Compound; Space group; Method; Result
CdMg7S6Se2; P3m1; DFT (PBEsol); "hole effective mass mh* harmonically averaged over directions 0.631 m₀; isotropic shear modulus μ (Hill approximation) 17.08 GPa; polycrystalline Young's modulus (Hill) 46.50 GPa; single-crystal elastic constant C11 80.38 GPa; single-crystal elastic constant C12 48.08 GPa"
Li6OTe2; P-3m1; SevenNet-l3i5 (machine-learned potential); cell volume per atom 17.2 Å³ per atom
Mg3MnI8; R-3m; r2SCAN+U+rVV10; "magnitude of the Mn quadrupole coupling constant 0.216 MHz; max. NQR freq. (Mn) 0.063 MHz"
BaTaSbO6; P-31c; r2SCAN meta-GGA; "mean Ba Bader volume 26.0 Å³; mean Ta Bader volume 9.2 Å³; mean Sb Bader volume 9.1 Å³; mean O Bader volume 16.3 Å³"